First-principles data

Mg5In12Sn2 in C2/m, No. 12 by r²SCAN -> Mg–In nearest-neighbor distance 2.95 angstrom, In–Sn nearest-neighbor distance 3.16 angstrom
Ti3Ag4 in I4/mmm, No. 139 by r²SCAN -> Ti–Ag nearest-neighbor distance 2.79 angstrom
C3H8NaO6P in P2_1/c, No. 14 by r²SCAN+rVV10 -> H–O nearest-neighbor distance 0.97 angstrom, H–C nearest-neighbor distance 1.09 angstrom, C–O nearest-neighbor distance 1.22 angstrom, H–P nearest-neighbor distance 1.41 angstrom, P–O nearest-neighbor distance 1.51 angstrom, Na–O nearest-neighbor distance 2.30 angstrom
Li2ReCl6 in Pnnm, No. 58 by r²SCAN -> Re–Cl nearest-neighbor distance 2.36 angstrom, Li–Cl nearest-neighbor distance 2.51 angstrom